Calculated properties

compound, space group, system, theory, result
fcc Ar, Fm3̄m, "ε_biax = +1.6% in the (111) plane, all other strains zero", r2SCAN+D3(BJ), elastic strain energy 0.434 meV/atom; mean in-plane stress σ∥ (positive = tensile) 0.110 GPa
tetragonal BeHgS₂, P4̄m2, [001] axis strained uniaxially by -1.5%, r²SCAN, elastic strain energy 0.947 meV/atom; σ_uniaxial (tensile > 0) -0.999 GPa
chalcostibite CuSbS2, Pnma, +1.2% biaxial strain in the (100) plane, PBEsol, elastic strain energy 2.350 meV/atom; mean in-plane stress σ∥ (positive = tensile) 1.531 GPa
trigonal SnSi₂Ge₃, P3m1, biaxially strained by -1.5% in the (0001) plane, MS0, elastic strain energy 7.062 meV/atom; mean in-plane stress σ∥ (positive = tensile) -2.918 GPa